Simulation summary

Q: What does GGA-PBE give for rock-salt silver(I) bromide (space group Fm-3m, cubic)?
A: The conventional cell volume is 199.1 Å³, the number of formula units Z is 4 and the volume per atom is 24.89 Å³.

Task: estimate the r2SCAN meta-GGA result for Rb₂Te₅ (space group C2/m, monoclinic).
Answer: conventional cell volume 565.1 Å³ and number of atoms in the cell 14

Q: What does HSE06 hybrid DFT give for As4O7 (space group P-1)?
A: The conventional cell volume (22 atoms) is 315.5 Å³.

Q: What does HSE06 hybrid DFT give for Ta₃TiSi₄ (space group Cmc2₁, orthorhombic)?
A: The conventional cell volume is 478.8 Å³ and the number of atoms in the cell is 32.

Q: What does r2SCAN meta-GGA give for Y₆SnSi₂ (space group Immm, orthorhombic)?
A: The conventional cell volume is 952.6 Å³ and the number of formula units Z is 4.

Q: What does r2SCAN meta-GGA give for EuLuGe₄N₇ (space group P6₃mc, hexagonal)?
A: The conventional cell volume (26 atoms) is 338.5 Å³ and the volume per atom is 13.02 Å³.

Q: What does r2SCAN meta-GGA give for La₂SiP (space group Cmcm, orthorhombic)?
A: The conventional cell volume (Z = 4) is 437.6 Å³ and the volume per atom is 27.35 Å³.

Task: estimate the MACE-MPA-0 (machine-learned potential) result for AuSn (space group Pm-3m, cubic).
Answer: conventional cell volume (2 atoms) 45.18 Å³ and volume per atom 22.59 Å³

Task: estimate the r2SCAN meta-GGA result for La₃Al₄Si₄ (space group Immm, orthorhombic).
Answer: conventional cell volume 470.4 Å³ and number of formula units Z 2

Task: estimate the r2SCAN meta-GGA result for RhIrAl₂ (space group P4/mmm, tetragonal).
Answer: conventional cell volume (Z = 1) 53.20 Å³

Q: What does r2SCAN meta-GGA give for Mo2RuAl (space group P4mm)?
A: The conventional cell volume (Z = 1) is 59.02 Å³.

Q: What does rev-vdW-DF2 give for arsenic pentachloride (space group C2/m, monoclinic)?
A: The conventional cell volume (Z = 6) is 948.2 Å³.

Task: estimate the r²SCAN-L result for Sc₅Ag₄Cd (space group P4/mmm, tetragonal).
Answer: conventional cell volume 204.6 Å³ and number of formula units Z 1

Q: What does r2SCAN meta-GGA give for KBaHgSb (space group P4/nmm, tetragonal)?
A: The conventional cell volume (Z = 2) is 293.8 Å³ and the volume per atom is 36.73 Å³.

Q: What does GGA-PBEsol give for SnMoS4 (space group Imma)?
A: The conventional cell volume (24 atoms) is 524.2 Å³ and the volume per atom is 21.84 Å³.

Q: What does PET-OMat-S (machine-learned potential) give for In4P3Sb (space group R3m)?
A: The conventional cell volume (hexagonal axes) is 690.3 Å³ and the number of atoms in the cell is 24.

Q: What does r²SCAN+rVV10 give for Cs₂HfBr₄Cl₂ (space group C2/m, monoclinic)?
A: The conventional cell volume (18 atoms) is 592.6 Å³ and the volume per atom is 32.92 Å³.

Q: What does r2SCAN meta-GGA give for TiNiIn₅ (space group P4/mmm, tetragonal)?
A: The conventional cell volume (Z = 1) is 142.3 Å³.

Task: estimate the GGA-PBEsol result for Fr₂NbSeICl₄ (space group I4mm, tetragonal).
Answer: conventional cell volume 615.9 Å³, number of formula units Z 2 and volume per atom 34.22 Å³

Q: What does r2SCAN meta-GGA give for Sc₂SnC (space group P6₃/mmc, hexagonal)?
A: The conventional cell volume is 146.0 Å³ and the number of formula units Z is 2.

Task: estimate the r²SCAN+D3(BJ) result for Mo₃Zn₂N (space group P4₁32, cubic).
Answer: conventional cell volume 306.2 Å³ and number of atoms in the cell 24

Q: What does PET-OMat-S (machine-learned potential) give for Hg₃SSeTe (space group Imm2, orthorhombic)?
A: The conventional cell volume (12 atoms) is 377.4 Å³.

Task: estimate the PET-OMat-S (machine-learned potential) result for Ni₃Te₄ (space group C2/m, monoclinic).
Answer: conventional cell volume 286.0 Å³, number of atoms in the cell 14 and volume per atom 20.43 Å³

Q: What does GGA-PBEsol give for TaCu (space group Pm-3m)?
A: The conventional cell volume (Z = 1) is 29.41 Å³.